Simulation summary

At the DFT-HSE06 level, a gallium vacancy in GaAlP2 (#160) (remark: further charges may be stable) shows a (3−/2−) defect level above the top of the valence band of 1.48 eV and a (3−/2−) defect level below the bottom of the conduction band of 0.78 eV. According to DFT-HSE06, a defect pair of a gallium-on-hafnium substitution and a magnesium-on-hafnium substitution in HZO (#7) (an ordered alloy) (remark: the host may rearrange around Ga_Hf–Mg_Hf(+2); the host may rearrange around Ga_Hf–Mg_Hf(+1)) has a (1+/2+) defect level above the top of the valence band of 0.42 eV and a (1+/2+) defect level below the bottom of the conduction band of 5.16 eV. According to DFT-HSE06, a fluorine-on-sulfur substitution in Li3TlTiS4 (#215) has a (0/1+) defect level above the top of the valence band of 2.53 eV and a (0/1+) defect level below the bottom of the conduction band of 1.07 eV. According to DFT-HSE06, a chlorine-on-oxygen substitution in KAu(IO3)4 (#5) (site 4c at 0.12 0.82 0.4) has a (0/1+) defect level above the top of the valence band of 2.72 eV, a (0/1+) defect level below the bottom of the conduction band of 1.02 eV, a (1−/0) defect level above the top of the valence band of 2.94 eV and a (1−/0) defect level below the bottom of the conduction band of 0.80 eV. According to r²SCAN with HSE06 band edges, a nitrogen-on-oxygen substitution in Ca3SbBO3 (#194) (remark: further charges may be stable) has a (1−/0) defect level above the top of the valence band of 0.58 eV and a (1−/0) defect level below the bottom of the conduction band of 2.31 eV. According to DFT-HSE06, hydrogen at an interstitial site in sodium ditellurite (#15) (remark: further charges may be stable) has a (1−/1+) defect level above the top of the valence band of 3.15 eV and a (1−/1+) defect level below the bottom of the conduction band of 0.94 eV. At the PBE0 level, a defect pair of a fluorine-on-oxygen substitution and a hafnium vacancy in ferroelectric orthorhombic hafnia (remark: the host may rearrange around F_O–v_Hf(0); F_O–v_Hf can rearrange into a lower defect) shows a (1−/0) defect level above the top of the valence band of 2.11 eV. According to DFT-r2SCAN, nitrogen on the oxygen site in O-Hf-Si-N glass (18.2 at.% Hf, 18.2 at.% Si and 18.2 at.% N, balance O) (mean over sites) (remark: the same calculation in HSE06 failed its lab check in oxides; a learned potential made the glass) has a (0/1+) defect level above the top of the valence band of 0.56 eV, a (1−/0) defect level above the top of the valence band of 0.57 eV and a (1−/1+) defect level above the top of the valence band of 0.56 eV. According to DFT-HSE06, a nitrogen-on-oxygen substitution in strontium molybdate (#14) (site 4e at 0.34 0.6 0.01) (remark: further charges may be stable) has a (1+/3+) defect level above the top of the valence band of 1.93 eV, a (1+/3+) defect level below the bottom of the conduction band of 3.81 eV, a (1−/1+) defect level above the top of the valence band of 2.51 eV and a (1−/1+) defect level below the bottom of the conduction band of 3.23 eV. At the r²SCAN with HSE06 band edges level, Mo vacancy in BaMo4O8(PO4)2 (I-42m) shows a (1−/0) defect level above the top of the valence band of 1.45 eV, a (1−/0) defect level below the bottom of the conduction band of 1.76 eV, a (2−/1−) defect level above the top of the valence band of 1.64 eV and a (2−/1−) defect level below the bottom of the conduction band of 1.57 eV. At the DFT-r2SCAN level, a defect pair of a fluorine-on-oxygen substitution and a germanium-on-gallium substitution in β-gallium(III) oxide (#12) shows a (0/2+) defect level above the top of the valence band of 2.76 eV. At the DFT-HSE06 level, a tellurium vacancy in Bi4Te3S3 (#160) (site 3a at 0 0 0.19) (remark: further charges may be stable) shows a (1+/2+) defect level above the top of the valence band of 0.73 eV, a (1+/2+) defect level below the bottom of the conduction band of 0.00 eV, a (0/1+) defect level above the top of the valence band of 0.73 eV and a (0/1+) defect level below the bottom of the conduction band of 0.00 eV. At the DFT-HSE06 level, W on Sc's site in ScWN3 (P21/m) shows a (2+/3+) defect level above the top of the valence band of 1.54 eV, a (2+/3+) defect level below the bottom of the conduction band of 1.04 eV, a (1+/2+) defect level above the top of the valence band of 1.71 eV, a (1+/2+) defect level below the bottom of the conduction band of 0.88 eV, a (1−/1+) defect level above the top of the valence band of 2.20 eV and a (1−/1+) defect level below the bottom of the conduction band of 0.38 eV. According to r²SCAN+rVV10 with HSE06 band edges, a lanthanum-on-mercury substitution in MgHgTe2 (#122) has a (1−/1+) defect level above the top of the valence band of 1.48 eV and a (1−/1+) defect level below the bottom of the conduction band of 0.15 eV. At the DFT-HSE06 level, a titanium vacancy in Ba3SrTi4O12 (#107) (remark: By its imaginary polar vibration the perfect crystal would distort at 0 K, and these numbers are for the undistorted form) shows a (1+/2+) defect level above the top of the valence band of 0.45 eV, a (1+/2+) defect level below the bottom of the conduction band of 3.03 eV, a (0/1+) defect level above the top of the valence band of 1.01 eV, a (0/1+) defect level below the bottom of the conduction band of 2.46 eV, a (4−/0) defect level above the top of the valence band of 1.04 eV and a (4−/0) defect level below the bottom of the conduction band of 2.44 eV. According to DFT-HSE06, an aluminum-on-silicon substitution in hydrogenated amorphous silicon, with 10% H (mean over sites) (remark: this method failed its lab check in oxides; a learned potential made the glass; the carrier often lies away from the defect) has a (1−/0) defect level above the top of the valence band of 0.47 eV and a (1−/0) defect level below the bottom of the conduction band of 1.00 eV.